At the r²SCAN level, InAlF6 (R-3) (at 300 K) shows a cubic forces at classical thermal displacements percent of harmonic of 17, a four phonon percent of heat carrying phonons scattering of 11 and a tunnelling percent of conductivity of 5.
At the r²SCAN level, C-type Gd2O3 (300 K) shows a cubic forces at classical thermal displacements percent of harmonic of 15.
According to r²SCAN, BaAu2(SO4)4 (C2/m) (at 300 K) has a cubic forces at classical thermal displacements percent of harmonic of 13.
At the r²SCAN level, PbSbO2Cl (Cmcm) (at 300 K) shows a cubic forces at classical thermal displacements percent of harmonic of 15, a four phonon percent of heat carrying phonons scattering of 12 and a tunnelling percent of conductivity of 14.
At the r²SCAN level, Ba2PtHfO6 (Fm-3m) (600 K) shows a cubic forces at classical thermal displacements percent of harmonic of 20, a four phonon percent of heat carrying phonons scattering of 11 and a tunnelling percent of conductivity of 11.
At the r2SCAN+rVV10 level, SbF5 (C2/c) (at 300 K) shows a cubic forces at classical thermal displacements percent of harmonic of 16, a four phonon percent of heat carrying phonons scattering of 28 and a tunnelling percent of conductivity of 16.
According to r²SCAN, YAlIrO6 (P-31c) (600 K) has a cubic forces at classical thermal displacements percent of harmonic of 19, a four phonon percent of heat carrying phonons scattering of 6 and a tunnelling percent of conductivity of 9.
At the r²SCAN level, MgAgAs-type LuPtSb (300 K) shows a cubic forces at classical thermal displacements percent of harmonic of 16, a four phonon percent of heat carrying phonons scattering of 8 and a tunnelling percent of conductivity of 1.
According to r²SCAN, α-P3N5 (C2/c) (at 600 K) has a cubic forces at classical thermal displacements percent of harmonic of 15, a four phonon percent of heat carrying phonons scattering of 33 and a tunnelling percent of conductivity of 21.
At the r²SCAN level, α-Ta2C (P-3m1) (at 300 K) shows a cubic forces at classical thermal displacements percent of harmonic of 10, a four phonon percent of heat carrying phonons scattering of 14 and a tunnelling percent of conductivity of 0.00.
According to r2SCAN+U, La2NiCoO6 (R-3) (at 300 K) has a cubic forces at classical thermal displacements percent of harmonic of 16, a four phonon percent of heat carrying phonons scattering of 12 and a tunnelling percent of conductivity of 13.
At the r2SCAN+rVV10 level, MnPtSe4 (C2/m) (at 300 K) shows a cubic forces at classical thermal displacements percent of harmonic of 17, a four phonon percent of heat carrying phonons scattering of 5 and a tunnelling percent of conductivity of 0.00.